Simulation summary

[r2SCAN] Zr4Ni4AlGaSb2 (space group I-4): unit-cell volume = 434.6 Å³, number of formula units Z = 2, volume per atom = 18.11 Å³
[MACE-MPA-0 (machine-learned potential)] Fe2Co3Ag3 (space group Pmmm): cell volume = 111.0 Å³, number of formula units Z = 1, volume per atom = 13.88 Å³
[PET-MAD-S 1.6 (machine-learned potential)] Nb3VW3 (space group Cm, #8): unit cell volume = 232.4 Å³, number of atoms in the cell = 14
[r2SCAN+rVV10] SiAsSe (space group Pnna, #52): volume of the conventional unit cell (24 atoms) = 589.4 Å³
[revTPSS] In3Ga3WO12 (space group R3, #146): unit cell volume (hexagonal axes) = 655.4 Å³, number of atoms in the cell = 57
[rev-vdW-DF2] ZrS3 (space group P21/m): conventional cell volume = 166.1 Å³, number of atoms in the cell = 8, volume per atom = 20.76 Å³
[PET-OMat-S (machine-learned potential)] Cd2YPt (space group Cmcm, #63): cell volume V (Z = 4) = 356.8 Å³
[r2SCAN] M'-LuTaO4: unit-cell volume = 143.4 Å³, number of formula units Z = 2
[r2SCAN+D3(BJ)-ATM] SrAs2O6 (space group C2/m, #12): cell volume (Z = 2) = 228.7 Å³, volume per atom = 12.71 Å³
[r2SCAN] SnV2O6 (space group P-31m, #162): volume of the unit cell (9 atoms) = 93.51 Å³
[PBE] Ta (space group Im-3m): cell volume V (2 atoms) = 36.62 Å³
[PBE+D3(BJ)] Hf2ZrS5Se (space group P3m1, #156): conventional cell volume = 198.7 Å³, number of formula units Z = 1, volume per atom = 22.07 Å³
[PBEsol] Co2NiAg (space group Pmm2, #25): unit cell volume = 48.15 Å³, number of atoms in the cell = 4
[r2SCAN+rVV10] Li2Ba4Cd3As6 (space group Cmcm, #63): volume of the conventional unit cell (60 atoms) = 1601 Å³
[r2SCAN] Sc4Pd2AgZn (space group R-3m, #166): unit cell volume (hexagonal axes) = 444.2 Å³, number of atoms in the cell = 24, volume per atom = 18.51 Å³
[PBE] hexagonal HfB2: cell volume = 29.91 Å³, number of formula units Z = 1
[PET-OMat-S (machine-learned potential)] TiPt7Si5Ge3 (space group Pm, #6): unit cell volume = 256.0 Å³, number of formula units Z = 1
[SevenNet-l3i5 (machine-learned potential)] Ru4IrCoSi2 (space group P-4m2, #115) (remark: doubtful: it relaxed to a cell whose proportions differ from the given one's by over 8%): cell volume V = 105.2 Å³, number of atoms in the cell = 8
[r2SCAN+rVV10] C21H25NO6 (space group P1, #1): cell volume V (53 atoms) = 475.4 Å³, volume per atom = 8.970 Å³
[PBE] ordered Na0.5Li0.5Si (space group Imm2, #44): volume of the conventional unit cell = 212.2 Å³, number of atoms in the cell = 8
[PBEsol] Zn2SbBr (space group I-42d, #122): cell volume = 442.5 Å³, number of atoms in the cell = 16
[PBE] Hf6TaCr3B8 (space group P6/mmm, #191): volume of the unit cell (18 atoms) = 216.9 Å³
[HSE06] La2AgAs2S (space group C2/m, #12): cell volume V (Z = 4) = 605.0 Å³
[PBEsol] D019 Ti3In (space group P63/mmc, #194): unit cell volume = 139.7 Å³, number of formula units Z = 2
[r2SCAN+D3(BJ)-ATM+SOC] Nb3CuN (space group Pm-3m, #221): conventional cell volume = 73.26 Å³, number of atoms in the cell = 5
[PET-OMAD-S (machine-learned potential)] Ta2MoN3 (space group P-6m2, #187): unit cell volume = 62.32 Å³, number of formula units Z = 1
[r2SCAN] BaAl2P2 (space group P21/m): unit cell volume = 484.8 Å³, number of atoms in the cell = 20
[HISS] Hf5ZrGa2O2 (space group Amm2, #38): unit cell volume = 325.9 Å³, number of atoms in the cell = 20, volume per atom = 16.30 Å³
[r2SCAN] LiTa3N4 (space group Pnnm): volume of the conventional unit cell (Z = 2) = 161.3 Å³, volume per atom = 10.08 Å³
[PET-OMAD-S (machine-learned potential)] CaIrB (space group C2/m, #12) (remark: doubtful: it relaxed to a cell whose proportions differ from the given one's by over 8%): conventional cell volume (Z = 8) = 415.4 Å³
[PET-OMat-S (machine-learned potential)] Ba3SrN4Cl2 (space group P1, #1): unit-cell volume = 235.4 Å³, number of formula units Z = 1
[r2SCAN+rVV10] Sc2Se (space group P-3m1): cell volume = 203.1 Å³, number of atoms in the cell = 9, volume per atom = 22.57 Å³